Simulation summary

DFT-r2SCAN gives orthorhombic Y2SrSe4 (Pnma) a volume of the unit cell of 781.8 Å³ and a number of formula units Z of 4.